DFT results

* LaMgNi2Ge2 (P-3m1): r2SCAN 4s-projected electron count per Ge site in the occupied bands 1.5, Ge 4s-band center vs. EF (occupied states) -8.94 eV, 4p-projected electron count per Ge site in the occupied bands 3.3, Ge 4p-band center vs. EF (occupied states) -3.08 eV
* Ta₃NpCs₂O₁₂ (#166): r2SCAN 5d-projected electron count per Ta site in the occupied bands 2.3, centre of gravity of the occupied Ta 5d states with respect to the top of the valence band -3.47 eV, 2p-projected electron count per O site in the occupied bands 4.8, centre of gravity of the occupied O 2p states with respect to the top of the valence band -2.25 eV
* Ir₂VMg (#123): r2SCAN 3d-projected electron count per V site in the occupied bands 3.8, V 3d-band center vs. EF (occupied states) -2.83 eV, 5d-projected electron count per Ir site in the occupied bands 8.2, Ir 5d-band center vs. EF (occupied states) -3.18 eV
* C₁₂H₁₀O₂S₂ (#14): r2SCAN+rVV10 3p-projected electron count per S site in the occupied bands 3.6, centre of gravity of the occupied S 3p states with respect to the top of the valence band -3.11 eV
* Ni(NO₃)₂·6H₂O (#2): r2SCAN+U+rVV10 2p-projected electron count per O site in the occupied bands 4.8, centre of gravity of the occupied O 2p states with respect to the top of the valence band -3.77 eV
* Ga₃NiCa₃Ge₂ (#189): r2SCAN 4s-projected electron count per Ge site in the occupied bands 1.5, Ge 4s-band center vs. EF (occupied states) -8.11 eV, 4p-projected electron count per Ge site in the occupied bands 3.5, Ge 4p-band center vs. EF (occupied states) -1.98 eV
* La₆Ge₂Te₃S (#12): r2SCAN+rVV10 4p-projected electron count per Ge site in the occupied bands 3.0, Ge 4p-band center vs. EF (occupied states) -1.37 eV, 5s-projected electron count per Te site in the occupied bands 1.6, Te 5s-band center vs. EF (occupied states) -11.81 eV, 5p-projected electron count per Te site in the occupied bands 4.4, Te 5p-band center vs. EF (occupied states) -3.53 eV
* ZrNaRb₂OF₅ (#107): r2SCAN 2p-projected electron count per F site in the occupied bands 5.7, centre of gravity of the occupied F 2p states with respect to the top of the valence band -3.02 eV
* NdCoAsO (P4/nmm): r2SCAN 4p-projected electron count per As site in the occupied bands 3.8, As 4p-band center vs. EF (occupied states) -4.02 eV, 2p-projected electron count per O site in the occupied bands 4.8, O 2p-band center vs. EF (occupied states) -4.13 eV
* TiS₂O₈ (#12): r2SCAN+rVV10 3d-projected electron count per Ti site in the occupied bands 1.9, centre of gravity of the occupied Ti 3d states with respect to the top of the valence band -3.78 eV, 3p-projected electron count per S site in the occupied bands 1.2, centre of gravity of the occupied S 3p states with respect to the top of the valence band -6.05 eV, 2p-projected electron count per O site in the occupied bands 4.8, centre of gravity of the occupied O 2p states with respect to the top of the valence band -2.81 eV
* FeP₂TeO₈ (#2): r2SCAN+U 5p-projected electron count per Te site in the occupied bands 1.8, centre of gravity of the occupied Te 5p states with respect to the top of the valence band -6.97 eV, 2p-projected electron count per O site in the occupied bands 4.9, centre of gravity of the occupied O 2p states with respect to the top of the valence band -4.70 eV
* In₁₀Ag₂Ba (#69): r2SCAN 5p-projected electron count per In site in the occupied bands 2.0, In 5p-band center vs. EF (occupied states) -3.27 eV
* Ti4Co8Ga3Ge (R-3m): r2SCAN 4p-projected electron count per Ga site in the occupied bands 2.8, Ga 4p-band center vs. EF (occupied states) -3.62 eV, 4s-projected electron count per Ge site in the occupied bands 1.4, Ge 4s-band center vs. EF (occupied states) -10.20 eV, 4p-projected electron count per Ge site in the occupied bands 3.3, Ge 4p-band center vs. EF (occupied states) -4.50 eV
* GaH2P3O10 (P21/c): r2SCAN 3p-projected electron count per P site in the occupied bands 1.1, centre of gravity of the occupied P 3p states with respect to the top of the valence band -5.50 eV, 2p-projected electron count per O site in the occupied bands 5.0, centre of gravity of the occupied O 2p states with respect to the top of the valence band -2.84 eV
* Cu₂Na₄S₃ (#88): r2SCAN 3d-projected electron count per Cu site in the occupied bands 9.7, centre of gravity of the occupied Cu 3d states with respect to the top of the valence band -1.41 eV, 3p-projected electron count per S site in the occupied bands 5.2, centre of gravity of the occupied S 3p states with respect to the top of the valence band -2.16 eV
* Y₁₃La₃O₂₄ (#5): r2SCAN 5d-projected electron count per La site in the occupied bands 1.2, centre of gravity of the occupied La 5d states with respect to the top of the valence band -1.98 eV, 4f-projected electron count per La site in the occupied bands 0.2, centre of gravity of the occupied La 4f states with respect to the top of the valence band -1.04 eV, 4d-projected electron count per Y site in the occupied bands 1.2, centre of gravity of the occupied Y 4d states with respect to the top of the valence band -1.96 eV
* Na₂GeOS₂ (#36): r2SCAN 4s-projected electron count per Ge site in the occupied bands 0.9, centre of gravity of the occupied Ge 4s states with respect to the top of the valence band -9.10 eV, 4p-projected electron count per Ge site in the occupied bands 1.6, centre of gravity of the occupied Ge 4p states with respect to the top of the valence band -5.37 eV, 2p-projected electron count per O site in the occupied bands 5.0, centre of gravity of the occupied O 2p states with respect to the top of the valence band -3.76 eV
* Hf₂LaBa₃O₉ (#164): r2SCAN 5p-projected electron count per Ba site in the occupied bands 5.9, Ba 5p-band center vs. EF (occupied states) -11.10 eV, 5d-projected electron count per La site in the occupied bands 1.4, La 5d-band center vs. EF (occupied states) -2.14 eV, 4f-projected electron count per La site in the occupied bands 0.3, La 4f-band center vs. EF (occupied states) -1.03 eV
* Cu₂TiHfSi₄ (#99): r2SCAN 5d-projected electron count per Hf site in the occupied bands 3.4, Hf 5d-band center vs. EF (occupied states) -2.61 eV, 3d-projected electron count per Ti site in the occupied bands 3.2, Ti 3d-band center vs. EF (occupied states) -1.90 eV, 3d-projected electron count per Cu site in the occupied bands 9.7, Cu 3d-band center vs. EF (occupied states) -3.71 eV
* Zr3Br4Cl2 (P3m1): r2SCAN+rVV10 4d-projected electron count per Zr site in the occupied bands 2.9, centre of gravity of the occupied Zr 4d states with respect to the top of the valence band -2.77 eV, 4p-projected electron count per Br site in the occupied bands 5.2, centre of gravity of the occupied Br 4p states with respect to the top of the valence band -5.32 eV, 3p-projected electron count per Cl site in the occupied bands 5.3, centre of gravity of the occupied Cl 3p states with respect to the top of the valence band -6.24 eV
* Ag₄Pd₂La₃ (#12): r2SCAN 4d-projected electron count per Ag site in the occupied bands 9.8, Ag 4d-band center vs. EF (occupied states) -5.13 eV
* V₂Ba₂Te₂O₁₁ (#11): r2SCAN 5p-projected electron count per Te site in the occupied bands 1.8, centre of gravity of the occupied Te 5p states with respect to the top of the valence band -4.14 eV, 2p-projected electron count per O site in the occupied bands 4.9, centre of gravity of the occupied O 2p states with respect to the top of the valence band -2.17 eV
* UCu₂I₈ (#12): r2SCAN+rVV10 3d-projected electron count per Cu site in the occupied bands 9.7, centre of gravity of the occupied Cu 3d states with respect to the top of the valence band -1.74 eV, 6d-projected electron count per U site in the occupied bands 2.4, 5f-projected electron count per U site in the occupied bands 2.9, centre of gravity of the occupied U 5f states with respect to the top of the valence band -0.52 eV, 5p-projected electron count per I site in the occupied bands 5.2
* Ni₃SrAs₂ (#12): r2SCAN 3d-projected electron count per Ni site in the occupied bands 8.9, Ni 3d-band center vs. EF (occupied states) -1.98 eV, 4s-projected electron count per As site in the occupied bands 1.7, As 4s-band center vs. EF (occupied states) -11.94 eV, 4p-projected electron count per As site in the occupied bands 4.1, As 4p-band center vs. EF (occupied states) -4.17 eV